Compound  Symmetry  Case  Method  Remark  Result  observed
KVH2P2O6  Cmc2_1, orthorhombic  at 300 K  r2SCAN+U  -  lattice thermal conductivity (b) 2.2 W/(m K)  -
Sn2Ba5P6  Pbam, orthorhombic  -  HSE06  -  calculated band gap 0.79 eV  -
CaTi2O5  Pbam  Ti on Ca's site  DD-RSH-CAM  further charges may be stable  transition level above valence band (+3/+2) 2.07 eV; transition level below conduction band (+3/+2) 3.46 eV; transition level above valence band (+2/+1) 3.72 eV  -
Mo2MnS4  C2/m, monoclinic  -  r2SCAN  -  energy above hull 40 meV/atom; cohesive energy 4.67 eV/atom; density 5.20 g/cm³  -
A15 IrTi3  -  -  r2SCAN  -  interband ε2 (3 eV) 11; interband ε2 (5 eV) 10  -
hexagonal ZnS  -  -  DD-r2SCANH  -  calculated smallest direct gap 3.908 eV  band gap 3.91 eV (2H, 2 K, gap at Gamma)
VCrKCl6  P-31c, trigonal  -  r2SCAN+U+rVV10 shifted to the HSE06 gap  -  refractive index at 589 nm (across c) 2.96; refractive index at 589 nm (along c) 1.77  -
(0 1 0) MgBaF4 surface  Cmc2_1, orthorhombic  F-terminated, with F and Ba beneath  r2SCAN  -  outer atoms move out from slab middle (F) -0.08 Å  -
BaYAgSe3  Cmcm  F on Se's site, site 8f at 0 0.36 0.05  HSE06  further charges may be stable  transition level above valence band (+1/-1) 2.02 eV; transition level below conduction band (+1/-1) 0.05 eV  -
ordered Hf0.5Zr1.5Rh  P4mm, tetragonal  -  r2SCAN  -  electrons per atom (filled shells, Hf 5d) 2.9; band centre from the Fermi level (filled shells, Hf 5d) -1.99 eV; electrons per atom (filled shells, Zr 4d) 3.0; band centre from the Fermi level (filled shells, Zr 4d) -1.86 eV; electrons per atom (filled shells, Rh 4d) 8.3; band centre from the Fermi level (filled shells, Rh 4d) -3.07 eV  -
Bi2MgO6  P4_2/mnm, tetragonal  +3% uniaxial strain along [001], other dimensions held  HSE06  -  calculated smallest direct gap 0.734 eV  unstrained Bi2MgO6 (P42/mnm): optical gap 1.8 eV (diffuse reflectance)
ZnSm2Y  P4mm  -  PBEsol  -  energy of formation -0.16 eV per atom  -
Ag(001)/TaN-terminated Ta2N(11−21) interface  -  -  r2SCAN+rVV10  -  work of separation 2.71 J/m²; work of adhesion (at most twice the metal's surface energy) 2.59 J/m²; contact angle 0 degrees; spacing 2.15 Å  -
AuIr18Ni8  Immm, orthorhombic  -  r2SCAN  -  bulk modulus 324 GPa  -
4H SiC(0001)A covered by hexagonal close-packed Lu(0001)  -  -  r2SCAN+rVV10  this method failed a lab check: work of separation  work of separation 4.96 J/m²  -
Li2RbSbBr6  R-3, rhombohedral  -  r2SCAN  -  hole mass (harmonic mean over directions) 2.742 m_e  -